Computed values

1. CuZnAl4Sb5 (I-4): r2SCAN meta-GGA magnetic moment 0.00 μB/formula unit
2. Ag3Cl2F (I4/mmm): r2SCAN meta-GGA magnetic moment 0.00 μB/formula unit
3. Cs3AgTe (P63/mmc): r2SCAN+rVV10 magnetic moment 0.00 μB/formula unit
4. gamma-pentaniobium trisilicide: r2SCAN meta-GGA magnetic moment 0.00 μB/formula unit
5. Sn2Ag2Se3 (R-3m): DFT (PBE) magnetic moment 0.00 μB/formula unit
6. PdNi (P-6m2): DFT (PBE) magnetic moment 1.07 μB/formula unit
7. IrSr2O5 (Pnma): r2SCAN meta-GGA magnetic moment 0.00 μB/formula unit
8. FeScCsF6 (Imma): r2SCAN meta-GGA magnetic moment 0.00 μB/formula unit